Computed values

Within r2SCAN meta-GGA, Au2Ca2Y (No. 127) is found to have an interband imaginary permittivity ε″ at 0.5 eV of 60, an interband imaginary permittivity ε″ at 0.75 eV of 46, an interband imaginary permittivity ε″ at 1 eV of 37, an interband imaginary permittivity ε″ at 1.25 eV of 31, an interband imaginary permittivity ε″ at 1.5 eV of 27 and an interband imaginary permittivity ε″ at 2 eV of 13.
CuHf (No. 129) was studied in r2SCAN meta-GGA, where its interband imaginary permittivity ε″ at 0.5 eV equals 20, its interband imaginary permittivity ε″ at 0.75 eV equals 19, its interband imaginary permittivity ε″ at 1 eV equals 13, its interband imaginary permittivity ε″ at 1.25 eV equals 11, its interband imaginary permittivity ε″ at 1.5 eV equals 17 and its interband imaginary permittivity ε″ at 2 eV equals 23.
Within r2SCAN meta-GGA, Ba2BiO6Pt (No. 225) is found to have an interband imaginary permittivity ε″ at 0.5 eV of 11, an interband imaginary permittivity ε″ at 0.75 eV of 4.5, an interband imaginary permittivity ε″ at 1 eV of 1.1, an interband imaginary permittivity ε″ at 1.25 eV of 0.32, an interband imaginary permittivity ε″ at 1.5 eV of 0.66 and an interband imaginary permittivity ε″ at 2 eV of 2.4.
FeMn2Ni (No. 119) was studied in r2SCAN meta-GGA, where its interband imaginary permittivity ε″ at 0.5 eV equals 13, its interband imaginary permittivity ε″ at 0.75 eV equals 24, its interband imaginary permittivity ε″ at 1 eV equals 33, its interband imaginary permittivity ε″ at 1.25 eV equals 33, its interband imaginary permittivity ε″ at 1.5 eV equals 31 and its interband imaginary permittivity ε″ at 2 eV equals 23.
Cu5Al (Cmmm) was studied in r2SCAN meta-GGA, where its interband imaginary permittivity ε″ at 0.5 eV equals 63, its interband imaginary permittivity ε″ at 0.75 eV equals 42, its interband imaginary permittivity ε″ at 1 eV equals 13, its interband imaginary permittivity ε″ at 1.25 eV equals 6.5, its interband imaginary permittivity ε″ at 1.5 eV equals 3.7 and its interband imaginary permittivity ε″ at 2 eV equals 2.9.
B2HfNi5 (No. 71) was studied in r2SCAN meta-GGA, where its interband imaginary permittivity ε″ at 0.5 eV equals 63, its interband imaginary permittivity ε″ at 0.75 eV equals 61, its interband imaginary permittivity ε″ at 1 eV equals 63, its interband imaginary permittivity ε″ at 1.25 eV equals 41, its interband imaginary permittivity ε″ at 1.5 eV equals 35 and its interband imaginary permittivity ε″ at 2 eV equals 24.
Within r2SCAN meta-GGA, Ta12V (No. 166) is found to have an interband imaginary permittivity ε″ at 3 eV of 19 and an interband imaginary permittivity ε″ at 5 eV of 10.
As2Pd4Y (No. 65) was studied in r2SCAN meta-GGA, where its interband imaginary permittivity ε″ at 3 eV equals 12 and its interband imaginary permittivity ε″ at 5 eV equals 6.1.